First-principles data

When MnGaAlSe4 in I-4 is calculated with r²SCAN+rVV10, the mean phonon frequency ⟨ω⟩ for Mn atoms is 163 1/cm, the mean phonon frequency ⟨ω⟩ for Ga atoms is 177 1/cm, the mean phonon frequency ⟨ω⟩ for Al atoms is 313 1/cm and the mean phonon frequency ⟨ω⟩ for Se atoms is 149 1/cm.